Computed values

At the r²SCAN+rVV10 level, CaMoO$_{6}$Sr$_{2}$ (space group I4/m) shows a total magnetic moment of 0.00 μB per formula unit.
At the r²SCAN+rVV10 level, N$_{2}$Te$_{3}$Th$_{2}$ (space group Immm) shows a total magnetic moment of 0.00 μB per formula unit.
At the DFT-r2SCAN level, MnFe2Ni (space group P4mm) (remark: another spin order may be lower) shows a magnetic moment of 8.98 μB per formula unit.
According to DFT-r2SCAN, Na2CoNiF6 (space group C2) has a total magnetic moment of 0.00 μB/formula unit.
At the DFT-r2SCAN level, zincochromite (zinc chromite) (remark: in its own antiferromagnetic order) shows a total spin moment of 0.00 μB/formula unit.
At the rev-vdW-DF2 level, tin(II) oxide (SnO) (space group R3c) shows a total magnetization of 0.00 μB per formula unit.
At the WC level, Fe$_{3}$Ni (space group Cmmm) shows a total magnetization of 7.89 μB per formula unit.
According to r²SCAN+rVV10, AlGaK$_{2}$Te$_{4}$ (space group I$\bar{4}$2m) has a magnetic moment per formula unit of 0.00 μB.
At the DFT-r2SCAN level, La2NbO5 (space group P4/m) (remark: the magnetic order is undecided) shows a magnetic moment of 0.23 μB per formula unit.
According to DFT-PBE, Ga$_{8}$Ni$_{7}$ (space group R3) has a net magnetic moment of 0.00 μB/formula unit.
According to DFT-r2SCAN, Cu₂MgAl₃PS₅ (space group #81) has a magnetic moment of 0.00 μB/formula unit.
At the DFT-r2SCAN level, Cs2TlScF6 (space group Fm-3m) shows a net moment of 0.00 μB/formula unit.